First-principles data

r2SCAN predicts that Ni3Zn2Sn2 [R3m, No. 160] has a G of 34.0 GPa, a Young modulus of 93.8 GPa, a Poisson's coefficient ν of 0.38, a calculated density of 8.70 g/cm3, a bulk modulus (K) of 131 GPa and a universal anisotropy of 4.1.
r2SCAN gives La2IrSn [P2_1/m, No. 11] an interband contribution to ε2 at 0.5 eV of 52, an interband contribution to ε2 at 0.75 eV of 44, an interband contribution to ε2 at 1 eV of 33, an interband contribution to ε2 at 1.25 eV of 25, an interband contribution to ε2 at 1.5 eV of 19 and an interband contribution to ε2 at 2 eV of 11.
r²SCAN+U gives inverse weberite MnGaF5·2H2O a root-mean-square displacement of Mn along one axis at 0 K of 0.047 Å, a root-mean-square displacement of Ga along one axis at 0 K of 0.038 Å, a root-mean-square displacement of O along one axis at 0 K of 0.081 Å, a root-mean-square displacement of H along one axis at 0 K of 0.151 Å and a root-mean-square displacement of F along one axis at 0 K of 0.066 Å.
PBEsol gives FeIr3Pd3 [Cm, No. 8] (remark: not the ground state) a near-Fermi-level density of states (DOS, window half-width ≈ 0.2 eV) of 1.196 states/eV per atom, a spin polarization P close to the Fermi level of -0.20 % and a largest single-site spin moment (m_max) of 2.844 μB.
r2SCAN predicts that YF3 [P-3c1, No. 165] has a calculated density of 5.28 g/cm3, an energy relative to competing phases of 27 meV per atom and a cohesive energy of 6.15 eV/atom. As measured, YF3 (Pnma) has a cohesive energy of 6.14 eV per atom (heats of formation). As measured, YF3 (orthorhombic YF3 type, Pnma) has a density of 5.069 g/cm³ (X-ray density, X-ray diffraction).
SevenNet-0+D3(BJ) (machine-learned potential) gives LaScNb2O8 [I-4, No. 82] a frequency of the lowest Γ-point optical mode (negative values denote imaginary frequencies) of 88.64 1/cm.
r²SCAN+rVV10 predicts that PrBr3(10-10) [P6_3/m] deposited on GaAs(111)B [F-43m] has a separation work of 0.0928 J m⁻², a smallest cross-interface atomic separation of 2.80 Å and an interface dipole of 0.0815 eV.
r²SCAN+U predicts that henmilite (Ca2Cu[B(OH)4]2(OH)4) has a magnetic moment of 0.00 μB per atom.
r2SCAN gives Mn3N [P6_322, No. 182] a max. atomic moment of 3.14 μB, a Js of 0.00 T, a magnitude of the spin polarization at the Fermi level of 0.00 % and a lowest energy among non-FM spin configurations, referenced to FM of -102 meV per magnetic atom.
r2SCAN gives CaY4Mg5 [P4/mmm, No. 123] an electronic DOS at the Fermi energy of 0.85 per eV per atom.
r2SCAN gives NiRhP [P4/nmm] an electron occupation of the 3d subshell per nickel atom of 8.8, an occupied Ni 3d band centre relative to EF of -2.70 eV, an electron occupation of the 4d subshell per rhodium atom of 8.3, an occupied Rh 4d band centre relative to EF of -3.04 eV, an electron occupation of the 3p subshell per phosphorus atom of 3.6 and an occupied P 3p band centre relative to EF of -6.02 eV.
r2SCAN gives ZrNiAl [P-62m, No. 189] a bare plasma frequency ωpl of 2.84 eV, a root-mean-square Fermi velocity of 3.94 ×10⁵ m/s, a product of resistivity and mean free path of 24.7 ×10⁻¹⁶ Ω m², a lowest plasma frequency ωp of 1.12 eV, an ωp,max of 4.66 eV and an electrical resistivity times electron mean free path (ρ·λ) for transport along the best axis of 9.40 ×10⁻¹⁶ Ω m².
r²SCAN+rVV10 with HSE06 band edges gives Si on Al's site in ZnAlSbTe [R3m] (in the growth that favours it most) an energy of formation for net charge +1 with the electron chemical potential at the VBM of 0.03 eV, an energy of formation for net charge 0 with the electron chemical potential at the VBM of 1.61 eV, an energy of formation for net charge -1 with the electron chemical potential at the VBM of 3.18 eV and an energy of formation for net charge -2 with the electron chemical potential at the VBM of 5.91 eV.
HISS gives NaGaO2 [I-42d] a frequency of the lowest Γ-point optical mode (negative values denote imaginary frequencies) of 149.7 1/cm.
r²SCAN+rVV10 gives CsAg2I3 [Pnma, No. 62] a specific heat at constant volume at 298 K of 0.203 kJ/(kg K).
r2SCAN predicts that MnIr2 [Pnma, No. 62] has a G of 130 GPa, a Young modulus of 333 GPa, a Poisson's coefficient ν of 0.28, a calculated density of 17.6 g/cm3, a bulk modulus (K) of 250 GPa and a universal anisotropy of 0.28.
PBEsol predicts that CsHF [C2/m, No. 12] has a frequency of the lowest Γ-point optical mode (negative values denote imaginary frequencies) of 35.82 1/cm, a mean high-frequency relative permittivity of 2.204 and a mean long-wavelength refractive index of 1.484.
r2SCAN gives Sc2AsSe(10-14) [R-3m, No. 166] (Sc2AsSe-terminated, with Sc2AsSe beneath) a WF of 3.29 eV.
LDA predicts that ordered Mg0.5Hg0.5S [R3m, No. 160] has a structural energy difference relative to the P-4m2 form of 1.96 meV per atom.
PBEsol predicts that PtCuAl [P-3m1, No. 164] has a frequency of the lowest Γ-point optical mode (negative values denote imaginary frequencies) of 65.84 1/cm.
r2SCAN gives VRuIr6 [Immm, No. 71] a volume of 13.9 Å^3/atom.
r²SCAN+SOC predicts that SrMnPF [P4/nmm, No. 129] has an E_MAE of 0.14 meV per magnetic atom.
r2SCAN predicts that the (001) surface of Na2AgAs [Cmcm] (ending in half a plane of Na2As over Ag, from the bulk band edges) has a VBM depth below vacuum of 3.49 eV.
r²SCAN+rVV10 gives Na2ThSnTe4 [P2/m, No. 10] a me*[010] of 0.50 m_e, a conduction-band effective mass along the [101] axis of 0.59 m_e and a conduction-band effective mass along the [10−1] axis of 8.7 m_e.
r²SCAN+rVV10 predicts that SrInFeF6 [P3m1, No. 156] (on the lattice of BaInFeF6) has a magnetic moment of 0.56 μB per atom.
r2SCAN gives Tb2Ti2O5S2 [I4/mmm, No. 139] (at 600 K) a cubic anharmonic force as a percentage of the harmonic force at classical thermal displacements of 22, a four-phonon share of heat-carrying phonon scattering in per cent of 10 and a percentage contribution of tunneling to thermal conductivity of 18.
r2SCAN predicts that Pd14AgSb [P4/mmm] has an electron occupation of the 4d subshell per palladium atom of 9.3, an occupied Pd 4d band centre relative to EF of -2.45 eV, an electron occupation of the 4d subshell per silver atom of 9.8, an occupied Ag 4d band centre relative to EF of -4.23 eV, an electron occupation of the 5s subshell per antimony atom of 1.5 and an occupied Sb 5s band centre relative to EF of -10.33 eV.
PBEsol predicts that Ge_Ga (14-fold site) in Ti4NbGa3 [I4/mmm, No. 139] (1 in 12) has a near-Fermi-level density of states (DOS, window half-width ≈ 0.4 eV) of 0.651 states/eV per atom.
PBEsol predicts that Ti3TaRu4(110) [P4/mmm, No. 123] (4.3 Å film) has an E_surf of 2.56 J m⁻².
HSE06 gives C12H13O9Rb [P-1, No. 2] a calculated bandgap energy of 5.52 eV.
r2SCAN gives CaPdBN [P4/nmm, No. 129] a volume of 13.5 Å^3/atom.
MACE-MPA-0 (machine-learned potential) predicts that SnGe2SSeTe [Cm] has an incompressibility of 20 GPa.